Simulation summary

* Ca₁₁Fe₂N₁₀ [Cm, #8], at T = 600 K: r2SCAN lattice thermal conductivity 1.7 W/(m·K), κ_L (isotopically pure) 1.7 W/(m·K), lattice thermal conductivity at a grain size of 100 nm 1.5 W/(m·K), thermal diffusivity of the lattice 0.77 mm²/s, isochoric volumetric heat capacity 2.24 MJ/(m³ K), heat-capacity-weighted anharmonic phonon linewidth as a percentage of frequency 5.0
* Li3Sc3TiS8 [R-3m]: r2SCAN shifted to the HSE06 gap long-wavelength refractive index 2.63, optical dielectric constant 6.90, optical constant n at 589 nm 3.08, long-wavelength birefringence 0.268, birefringence value (Δn) at λ = 589 nm 0.528, threshold energy for direct absorption of 1 per micrometer 1.94 eV
* Nb5Pt [Cmmm]: PBEsol wavenumber of the lowest-lying optical phonon at the Brillouin zone centre (negative if imaginary) 95.14 1/cm
* nickel ultraphosphate (NiP₄O₁₁) [P2₁/c, #14]: r2SCAN+U elastic modulus c46 -1.5 GPa
* Ba₉La₃Mg₅Nb₇O₃₆ [Pmm2, #25]: r2SCAN shifted to the HSE06 gap long-wavelength refractive index 2.10, optical dielectric constant 4.43, optical constant n at 589 nm 2.16, long-wavelength birefringence 0.032, birefringence value (Δn) at λ = 589 nm 0.036, Abbe number V_d 29
* niobium arsenide (NbAs) [I4₁md, #109], conduction electrons: HSE06 + SOC S (600 K, doping 1e+18 cm⁻³) -1 uV/K, S (600 K, doping 1e+19 cm⁻³) -7 uV/K, S (600 K, doping 1e+20 cm⁻³) -58 uV/K, S (600 K, doping 1e+21 cm⁻³) -87 uV/K
* Ca₃Pt₂In₃ [P-62m, #189]: r2SCAN enthalpy of formation -0.76 eV atom⁻¹
* TiGeTe [P4/nmm, #129]: r2SCAN+rVV10 DOS at E_F 0.25 per eV per atom
* BaAu11Ge [C2/m]: r2SCAN average Bader volume per Ba atom 23.7 Å³, average Bader volume per Au atom 19.9 Å³, average Bader volume per Ge atom 14.7 Å³
* Hf4C2As [Cmcm]: r2SCAN C-site V_zz -0.66 ×10²¹ V/m², (V_xx − V_yy)/V_zz at the C site 0.17, As-site V_zz -9.32 ×10²¹ V/m², (V_xx − V_yy)/V_zz at the As site 0.76, absolute value of the nuclear quadrupole coupling constant of arsenic 70.1 MHz, highest ν_NQR(As) 38.3 MHz
* ScCo2CP [Cmcm], (100) surface, ending in ScCo2CP over ScCo2CP: r2SCAN surface energy per unit area 2.23 J/m^2
* La3In2Ge [P-3m1]: PBEsol wavenumber of the lowest-lying optical phonon at the Brillouin zone centre (negative if imaginary) 54.35 1/cm, ρ_ph(300 K) in the ab plane 78.10 μΩ cm, phonon-limited resistivity along the c axis at 300 K 52.59 μΩ cm, electron-phonon mass enhancement parameter λ 0.441, electron mean free path (EMFP) at 300 K 4.857 nm